DFT results

CrGeWO6 in P42nm | r2SCAN+U | rms atomic displacement of chromium per Cartesian direction at 0 K 0.034 Å | rms atomic displacement of germanium per Cartesian direction at 0 K 0.032 Å | rms atomic displacement of tungsten per Cartesian direction at 0 K 0.025 Å | rms atomic displacement of oxygen per Cartesian direction at 0 K 0.050 Å
Sn5Se6 in C2/m | r2SCAN+rVV10 | rms atomic displacement of tin per Cartesian direction at 0 K 0.045 Å | rms atomic displacement of selenium per Cartesian direction at 0 K 0.049 Å
Fe3Al2B2 in #65 | r²SCAN | rms atomic displacement of iron per Cartesian direction at 0 K 0.038 Å | rms atomic displacement of aluminum per Cartesian direction at 0 K 0.048 Å | rms atomic displacement of boron per Cartesian direction at 0 K 0.053 Å
LaMnSbO6 in #149 | r2SCAN+U | rms atomic displacement of lanthanum per Cartesian direction at 0 K 0.035 Å | rms atomic displacement of manganese per Cartesian direction at 0 K 0.035 Å | rms atomic displacement of antimony per Cartesian direction at 0 K 0.030 Å | rms atomic displacement of oxygen per Cartesian direction at 0 K 0.056 Å
NaCdPO4 in #62 | r²SCAN | rms atomic displacement of sodium per Cartesian direction at 0 K 0.065 Å | rms atomic displacement of cadmium per Cartesian direction at 0 K 0.038 Å | rms atomic displacement of phosphorus per Cartesian direction at 0 K 0.041 Å | rms atomic displacement of oxygen per Cartesian direction at 0 K 0.059 Å
Co5FeS8 in #216 | r²SCAN | rms atomic displacement of cobalt per Cartesian direction at 0 K 0.038 Å | rms atomic displacement of iron per Cartesian direction at 0 K 0.043 Å | rms atomic displacement of sulfur per Cartesian direction at 0 K 0.045 Å
Cr5Ge3 in #140 | r²SCAN | rms atomic displacement of chromium per Cartesian direction at 0 K 0.048 Å | rms atomic displacement of germanium per Cartesian direction at 0 K 0.041 Å
Ho2ZnS4 in #62 | r²SCAN | rms atomic displacement of holmium per Cartesian direction at 0 K 0.036 Å | rms atomic displacement of zinc per Cartesian direction at 0 K 0.049 Å | rms atomic displacement of sulfur per Cartesian direction at 0 K 0.052 Å
β′-AgZn | r²SCAN | rms atomic displacement of silver per Cartesian direction at 0 K 0.045 Å | rms atomic displacement of zinc per Cartesian direction at 0 K 0.051 Å
Na2Ge3P3 in #12 | r²SCAN | rms atomic displacement of sodium per Cartesian direction at 0 K 0.081 Å | rms atomic displacement of germanium per Cartesian direction at 0 K 0.044 Å | rms atomic displacement of phosphorus per Cartesian direction at 0 K 0.052 Å
LaSeF in #187 | r²SCAN | rms atomic displacement of lanthanum per Cartesian direction at 0 K 0.034 Å | rms atomic displacement of selenium per Cartesian direction at 0 K 0.043 Å | rms atomic displacement of fluorine per Cartesian direction at 0 K 0.061 Å
InGaAl2O6 in #15 | r²SCAN | rms atomic displacement of indium per Cartesian direction at 0 K 0.036 Å | rms atomic displacement of gallium per Cartesian direction at 0 K 0.038 Å | rms atomic displacement of aluminum per Cartesian direction at 0 K 0.043 Å | rms atomic displacement of oxygen per Cartesian direction at 0 K 0.054 Å
YAlTeO6 in #163 | r²SCAN | rms atomic displacement of yttrium per Cartesian direction at 0 K 0.036 Å | rms atomic displacement of aluminum per Cartesian direction at 0 K 0.043 Å | rms atomic displacement of tellurium per Cartesian direction at 0 K 0.028 Å | rms atomic displacement of oxygen per Cartesian direction at 0 K 0.052 Å
Ba2ZnSbP in P21/m | r2SCAN+rVV10 | rms atomic displacement of barium per Cartesian direction at 0 K 0.042 Å | rms atomic displacement of zinc per Cartesian direction at 0 K 0.050 Å | rms atomic displacement of antimony per Cartesian direction at 0 K 0.043 Å | rms atomic displacement of phosphorus per Cartesian direction at 0 K 0.055 Å
BaSrMgSi2O7 in #4 | r²SCAN | rms atomic displacement of barium per Cartesian direction at 0 K 0.037 Å | rms atomic displacement of strontium per Cartesian direction at 0 K 0.041 Å | rms atomic displacement of magnesium per Cartesian direction at 0 K 0.050 Å | rms atomic displacement of silicon per Cartesian direction at 0 K 0.042 Å | rms atomic displacement of oxygen per Cartesian direction at 0 K 0.059 Å
LaZnPO in #166 | r²SCAN | rms atomic displacement of lanthanum per Cartesian direction at 0 K 0.033 Å | rms atomic displacement of zinc per Cartesian direction at 0 K 0.046 Å | rms atomic displacement of phosphorus per Cartesian direction at 0 K 0.048 Å | rms atomic displacement of oxygen per Cartesian direction at 0 K 0.059 Å